First-principles data

Q: What does r2SCAN meta-GGA give for Na2Nb3O6 (P-62m)?
A: The unit cell volume (Z = 1) is 132.4 Å³ and the volume per atom is 12.04 Å³.

Task: estimate the PET-MAD-S 1.6 (machine-learned potential) result for La2Ni2O7 (Fd-3m, no. 227).
Answer: cell volume (88 atoms) 1063 Å³

Q: What does SCAN give for AlBNP (P3m1, no. 156)?
A: The unit-cell volume is 45.57 Å³ and the number of atoms in the cell is 4.

Q: What does DFT (PBEsol) give for Nb5Mn4Ru (P4/mmm, no. 123)?
A: The cell volume is 141.7 Å³ and the number of formula units Z is 1.

Q: What does HSE06 hybrid DFT give for Y2Pt2Sn (Immm, no. 71)?
A: The conventional cell volume (10 atoms) is 218.5 Å³.

Q: What does r2SCAN meta-GGA give for Lu2Co2O7 (Fd-3m)?
A: The volume of the conventional unit cell is 913.4 Å³ and the number of formula units Z is 8.

Q: What does r2SCAN meta-GGA give for GeAs2 (C2/m)?
A: The cell volume (6 atoms) is 117.2 Å³.

Task: estimate the DFT (PBEsol) result for Rb2PbGe2Se4 (C2/m, no. 12).
Answer: unit cell volume (18 atoms) 520.5 Å³

Q: What does SevenNet-0 (machine-learned potential) give for HfZrW2Nb2 (Imm2, no. 44)?
A: The unit cell volume (12 atoms) is 234.3 Å³ and the volume per atom is 19.53 Å³.

Q: What does r2SCAN meta-GGA give for CaMg15B144N16 (R3m, no. 160)?
A: The unit cell volume (hexagonal axes) is 4166 Å³ and the number of atoms in the cell is 528.

Q: What does PET-MAD-S 1.6 (machine-learned potential) give for TiW (Cmmm, no. 65)?
A: The cell volume (Z = 2) is 64.51 Å³.

Q: What does r2SCAN-L give for GaAl2As3 (P3m1)?
A: The unit cell volume is 137.2 Å³ and the number of formula units Z is 1.